Calculated properties

| compound | space group | system | theory | remark | result |
|---|---|---|---|---|---|
| KSnSb | #186 | - | r2SCAN+rVV10 with independent particles and r2SCAN+rVV10's gap, where absorption reaches 1 per μm | by direct transitions alone, 0.69 eV above the indirect gap | photon energy at which absorption reaches 1 per μm 1.27 eV |
| K$_{2}$AgP | #63 | - | r2SCAN+rVV10 | - | density 3.29 g/cm³; energy above competing phases -45 meV/atom; cohesive energy 2.58 eV/atom |
| Ir5PtBe3 | I4mm | - | r²SCAN | - | density 18.17 g/cm³; energy above competing phases 26 meV/atom; cohesive energy 6.29 eV/atom; states at Fermi level 0.46 per eV per atom |
| TaTiAl$_{2}$ | #123 | superlattice with 2/2 periodicity | PBE+SOC | - | density of states within about 0.4 eV of the Fermi level 0.645 states/eV per atom |